DFT results

crystal, method, result
Σ5(210) grain boundary in copper with co-segregated boron and tungsten, VASP (PBEsol), grain boundary formation energy -0.882 J/m^2; interface separation work (W_sep) 3.69 J/m^2; GB expansion δz 0.879 Å
C-doped Mo Σ5(310) GB (2 dopant atoms), our DFT code (PBE), grain boundary formation energy -0.653 J/m^2; embrittling potency 0.066 eV per solute; GB expansion δz 0.428 Å
B-doped Ta Σ5(310) GB (2 dopant atoms), VASP (PBEsol), grain boundary formation energy -1.49 J/m^2; interface separation work (W_sep) 5.51 J/m^2; embrittling potency -1.96 eV per solute
Nb Σ5(310) with B and C, VASP (PBEsol), grain boundary formation energy -0.497 J/m^2; energy change on solute segregation -1.93 eV per solute; embrittling potency -1.36 eV per solute
Nb Σ5(210) with two B, our DFT code (PBE), grain boundary formation energy -0.762 J/m^2; energy change on solute segregation -1.61 eV per solute; embrittling potency -0.953 eV per solute